DFT results

formula; space group; system; functional; remark; result
IrSe2F; R3m, no. 160; at 600 K; r2SCAN+rVV10; -; "lattice contribution to the thermal conductivity 4.0 W/(m·K); monoisotopic lattice thermal conductivity 4.0 W/(m·K); lattice contribution to the thermal conductivity with 100 nm grains 2.8 W/(m·K); lattice thermal diffusivity 2.0 mm²/s; isochoric heat capacity per unit volume 1.99 MJ/(m³ K); heat-capacity-weighted anharmonic linewidth (% of frequency) 6.4"
CaTe2O5; P21/c; at 300 K; r²SCAN; -; "lattice contribution to the thermal conductivity 1.3 W/(m·K); monoisotopic lattice thermal conductivity 1.3 W/(m·K); lattice contribution to the thermal conductivity with 100 nm grains 1.1 W/(m·K); lattice thermal diffusivity 0.70 mm²/s; isochoric heat capacity per unit volume 1.91 MJ/(m³ K); heat-capacity-weighted anharmonic linewidth (% of frequency) 4.5"
VMo3Se8; P-6m2; at 600 K; r2SCAN+rVV10; -; "a-axis phonon thermal conductivity κph 21 W/(m·K); κph ∥ b 21 W/(m·K); κL along c 0.67 W/(m·K)"
Ni2B; I4/mcm, no. 140; at 600 K; r²SCAN; "metallic, and in good metals electrons carry most of the heat; by r2SCAN, their part is 90 W/(m K) at 300 K; the lattice part leaves out scattering by electrons, so may be too high"; "lattice contribution to the thermal conductivity 6.5 W/(m·K); monoisotopic lattice thermal conductivity 6.7 W/(m·K); lattice contribution to the thermal conductivity with 100 nm grains 5.3 W/(m·K); lattice thermal diffusivity 1.4 mm²/s; isochoric heat capacity per unit volume 4.61 MJ/(m³ K); heat-capacity-weighted anharmonic linewidth (% of frequency) 4.2"
Ca5MgSe6; C2/m, no. 12; at 300 K; r2SCAN+rVV10; -; "lattice contribution to the thermal conductivity 6.5 W/(m·K); monoisotopic lattice thermal conductivity 6.8 W/(m·K); lattice contribution to the thermal conductivity with 100 nm grains 4.1 W/(m·K); lattice thermal diffusivity 4.1 mm²/s; isochoric heat capacity per unit volume 1.58 MJ/(m³ K); heat-capacity-weighted anharmonic linewidth (% of frequency) 1.8"
SrCaAg2As2; P-3m1, no. 164; at 300 K; r²SCAN; -; "lattice contribution to the thermal conductivity 1.6 W/(m·K); monoisotopic lattice thermal conductivity 1.6 W/(m·K); lattice contribution to the thermal conductivity with 100 nm grains 1.3 W/(m·K); lattice thermal diffusivity 0.93 mm²/s; isochoric heat capacity per unit volume 1.70 MJ/(m³ K); heat-capacity-weighted anharmonic linewidth (% of frequency) 3.5"
Mg4Te3S; Pmn2_1, no. 31; at 300 K; r2SCAN+rVV10; -; "lattice contribution to the thermal conductivity 6.6 W/(m·K); monoisotopic lattice thermal conductivity 6.9 W/(m·K); lattice contribution to the thermal conductivity with 100 nm grains 3.1 W/(m·K); lattice thermal diffusivity 5.2 mm²/s; isochoric heat capacity per unit volume 1.26 MJ/(m³ K); heat-capacity-weighted anharmonic linewidth (% of frequency) 0.98"
Ca5Sb2Te2; Cmce, no. 64; at 600 K; r2SCAN+rVV10; -; "lattice contribution to the thermal conductivity 0.62 W/(m·K); monoisotopic lattice thermal conductivity 0.62 W/(m·K); lattice contribution to the thermal conductivity with 100 nm grains 0.56 W/(m·K); lattice thermal diffusivity 0.47 mm²/s; isochoric heat capacity per unit volume 1.32 MJ/(m³ K); heat-capacity-weighted anharmonic linewidth (% of frequency) 6.8"